HISS gives HgZn2S2Te in P3m1 a unit-cell volume (12 atoms) of 290.8 Å³.
r2SCAN+rVV10 predicts that HfZrMoTe6 in P3m1, #156 has a conventional cell volume of 258.5 Å³, a number of formula units Z of 1 and a volume per atom of 28.72 Å³.
hybrid DFT (HSE06) gives Rb2AgBr7 in I4/mmm, #139 a unit cell volume (20 atoms) of 748.7 Å³.
DFT (r2SCAN) predicts that Cs4Ca2Te3S in Cm has a volume of the unit cell of 948.6 Å³ and a number of formula units Z of 2.
DFT (r2SCAN) predicts that Ti5Se4 in I4/m, #87 has a cell volume of 327.6 Å³ and a number of atoms in the cell of 18.
MACE-MPA-0+D3(BJ) (machine-learned potential) predicts that ScAlN2 in I41/amd has a unit cell volume (16 atoms) of 156.7 Å³.
rSCAN predicts that Sc2NbB6 in P6/mmm has a unit cell volume of 86.27 Å³ and a number of formula units Z of 1.
DFT (r2SCAN) predicts that TiCoAl5 in P4/mmm, #123 has a conventional cell volume (Z = 1) of 105.2 Å³.
DFT (r2SCAN) gives Al4Sb3N in P-43m a unit cell volume (8 atoms) of 184.2 Å³ and a volume per atom of 23.02 Å³.
HSEsol gives CsNa2Zn3Sb3 in P-6m2, #187 a conventional cell volume (9 atoms) of 266.2 Å³.
DFT (r2SCAN) predicts that Cr2SiB2 in P-4m2 has a unit cell volume (10 atoms) of 95.60 Å³ and a volume per atom of 9.560 Å³.
DFT (PBEsol) predicts that InB3N4 in Cm, #8 has a volume of the conventional unit cell (Z = 2) of 162.5 Å³.
DFT (r2SCAN) predicts that FeCo2ZnC in C2/m, #12 has a unit cell volume of 108.5 Å³ and a number of formula units Z of 2.
WC gives ScPtCu in I4mm, #107 a unit cell volume (Z = 2) of 93.61 Å³.
PET-OMat-S (machine-learned potential) gives Mg2CdZn2S5 in R3m, #160 a unit cell volume (hexagonal axes) of 675.2 Å³ and a number of formula units Z of 3.
EAM (force field) gives Ti5Ag in Cmmm a cell volume V (Z = 2) of 215.7 Å³.
DFT (r2SCAN) predicts that KCdP3O9 in P-6c2 has a unit cell volume (Z = 2) of 406.8 Å³ and a volume per atom of 14.53 Å³.
PET-MAD-S 1.6 (machine-learned potential) predicts that CaMgF4 in Pmn2_1, #31 has a unit cell volume of 132.9 Å³ and a number of atoms in the cell of 12.
GFN1-xTB (tight binding) gives GaAlP2 in I-42d, #122 a cell volume of 350.5 Å³ and a number of formula units Z of 4.
hybrid DFT (HSE06) gives HfPt2 in Fmmm, #69 a conventional cell volume (Z = 4) of 205.9 Å³.
r2SCAN+U gives Sr3CoMn2O9 in C2/m a conventional cell volume of 340.5 Å³ and a number of formula units Z of 2.
DFT-LDA gives Hf2S2SeTe in P3m1, #156 a unit cell volume of 138.3 Å³ and a number of formula units Z of 1.
r2SCAN+U predicts that Co3Mn4O8 in R-3m has a unit cell volume (hexagonal axes, Z = 3) of 482.4 Å³.
DFT (r2SCAN) predicts that Ta2InC in P6_3/mmc, #194 has a volume of the unit cell of 124.2 Å³ and a number of atoms in the cell of 8.